{"compound": "hexagonal YMn3CoB", "space_group": "P6/mmm", "system": "transition: Curie", "method": "r2SCAN linear response", "linear-response Curie–Weiss temperature ΘCW [K]": 861, "magnon bandwidth from linear-response theory [meV]": 661, "magnon stiffness (linear response) [meV Å²]": 342}
{"compound": "hexagonal Ti5Nb", "space_group": "P-62m", "method": "DFT (r2SCAN)", "crystal density [g cm⁻³]": 5.25, "formation energy ΔEcp relative to the most competing phases [meV atom⁻¹]": 73, "cohesion energy [eV atom⁻¹]": 4.90, "density of states at the Fermi energy [per eV per atom]": 1.35}
{"compound": "tetragonal MnCoB2", "space_group": "I-4m2", "method": "DFT (PBE)", "computed band gap [eV]": 0.00}
{"compound": "rhombohedral LiV3O6", "space_group": "R3", "method": "DFT (r2SCAN)", "maximum local magnetic moment [μB]": 1.23, "magnetization [T]": 0.49, "abs(P(EF)) [%]": 100, "energy of the lowest non-ferromagnetic order relative to the ferromagnetic state [meV per magnetic atom]": 40}